{"formula": "rhombohedral Ce₃Rb₃S₈Ti", "sg": "R3̄m, no. 166", "xc": "r2SCAN+rVV10", "magnetic moment per atom [μB/atom]": 0.20}